crystal & symmetry & functional & result \\
\hline
C$_{19}$H$_{20}$O & Cmc2$_1$ & r2SCAN+rVV10 shifted to the HSE06 gap & refractive index extrapolated to infinite wavelength 1.76; ion-clamped dielectric constant 3.11; index of refraction at 589 nm 1.82; birefringence Δn at long wavelengths 0.201; birefringence value (Δn) at λ = 589 nm 0.250; Abbe coefficient 18 \\
Al1 Po1 & P6$_3$/mmc & r2SCAN+rVV10 shifted to the HSE06 gap & refractive index extrapolated to infinite wavelength 3.01; ion-clamped dielectric constant 9.07; index of refraction at 589 nm 3.50; birefringence Δn at long wavelengths 0.184; birefringence value (Δn) at λ = 589 nm 0.398; threshold energy for direct absorption of 1 per micrometer 1.82 eV \\